DFT results

Task: estimate the HSE06 (on a learned potential's structures, which DFT didn't relax again where its forces were small, with any size correction from that potential's own relaxations, and in HSE06's lattice) result for orthorhombic LaMnO3 (remark: here with no correction for the supercell's size).
Answer: HSE06 migration barrier of interstitial Cu along the lowest-energy path 1.23 eV

Q: What does HSE06 (on a learned potential's structures, which DFT didn't relax again where its forces were small, with any size correction from that potential's own relaxations, and in HSE06's lattice) give for tetragonal rutile SnO2 (ion: Cu, by: interstitial, directions: 1) (remark: here with no correction for the supercell's size)?
A: The HSE06 migration barrier of interstitial Cu along the lowest-energy path is 0.04 eV.